When Ruddlesden-Popper Ba2ZrO4 (I4/mmm) is calculated with GGA-PBEsol (remark: without LO-TO splitting), the highest zone-center phonon frequency is 532 cm⁻¹.
When LiGa (Fd-3m) is calculated with LDA (remark: doubtful), the density of states within about 0.4 eV of the Fermi level is 0.136 states/eV per atom.
When the pseudobrookite-type MgTi₂O₅(001) surface (slab thickness = 15.2 Å) is calculated with vdW-DF2, the surface electron affinity is 4.1 eV.
When the FeCoB₂(010) surface (Pmc2₁, no. 26) (slab thickness = 3.9 Å) is calculated with GGA-PBEsol, the net magnetic moment is 0.8 μB per atom.